{"compound": "Y2ScAg3O6", "space_group": "C2/m, monoclinic", "method": "B1WC", "calculated band gap [eV]": 3.6}
{"compound": "Y2ScZn2", "space_group": "P4/mbm, tetragonal", "method": "r²SCAN", "elastic constant (C11) [GPa]": 94.5, "elastic constant (C12) [GPa]": 58.0, "elastic constant (C13) [GPa]": 43.6, "elastic constant (C33) [GPa]": 93.9, "elastic constant (C44) [GPa]": 34.2, "elastic constant (C66) [GPa]": 43.9}
{"compound": "RhInCu2", "space_group": "Pmm2, orthorhombic", "method": "r²SCAN", "volume [Å³/atom]": 14}
{"compound": "La2MgSnO6", "space_group": "R-3, rhombohedral", "method": "r²SCAN", "energy above hull [meV/atom]": 15, "cohesive energy [eV/atom]": 6.05, "density [g/cm³]": 6.66, "formation energy with spin-orbit coupling [eV/atom]": -3.059}
{"compound": "YCo2Al", "space_group": "Pmma", "method": "r²SCAN", "formation energy [eV/atom]": -0.3}
{"compound": "CdZn4Se4S", "space_group": "Imm2, orthorhombic", "method": "G0W0 with spin-orbit coupling", "calculated band gap [eV]": 2.5}
{"compound": "YAu", "space_group": "Cmcm, orthorhombic", "method": "PBEsol + spin-orbit coupling", "electron phonon coupling lambda": 0.34, "three lowest branches share of lambda [%]": 38, "superconducting temperature [K]": 0.00, "superconducting temperature anisotropic [K]": 0.00, "Sommerfeld coefficient with phonon enhancement [mJ/(K² mol of formula units)]": 4.2, "states of both spins at Fermi level [per eV per atom]": 0.67}
{"compound": "Y2(SO4)3", "space_group": "R-3c, rhombohedral", "method": "r²SCAN", "energy above hull [meV/atom]": 0.0, "cohesive energy [eV/atom]": 5.33, "density [g/cm³]": 2.66, "lab value": "Y2(SO4)3 (phase not stated): density = 2.612 g/cm³"}
{"compound": "Ba5SnTe6", "space_group": "C2/m", "system": "K on Ba's site, site 2a at 0 0 0, in the growth that favours it most", "method": "r2SCAN+rVV10 with HSE06 band edges", "remark": "further charges may be stable", "formation energy with Fermi level in mid gap [eV]": -0.16}
{"compound": "Tb2Ni2Sn", "space_group": "P4/mbm, tetragonal", "method": "r²SCAN", "remark": "4f levels left out", "calculated band gap with spin-orbit coupling [eV]": 0.00}
{"compound": "ML BiOI supported on ZrTe2", "method": "r2SCAN+rVV10 with HSE06 band edges", "remark": "this method failed a lab check: a barrier's change between two contacts, against spectra", "hole barrier [eV]": 1.865}
{"compound": "α-PbO2-type GeO2", "space_group": "Pbcn", "system": "(001) surface, ending in O over Ge, from the bulk band edges", "method": "HSE", "surface ionization energy [eV]": 8.9}
{"compound": "chalcopyrite-type BeSiP2", "method": "HSE", "volume [Å³/atom]": 17}
{"compound": "CoMn3N4", "space_group": "I-42m, tetragonal", "method": "r2SCAN + spin-orbit coupling", "orbital moments (spins along c, Co) [μB]": 0.060, "orbital moments (spins along a, Co) [μB]": 0.060}
{"compound": "Ta3IrRu3Al", "space_group": "I4mm", "method": "TM", "formation energy [eV/atom]": -0.5}
{"compound": "CeOI2", "space_group": "R3m", "method": "r2SCAN+rVV10", "exfoliation energy [meV/Å²]": 17.1, "exfoliation energy [meV/atom]": 57, "layer ionisation energy [eV]": 5.91}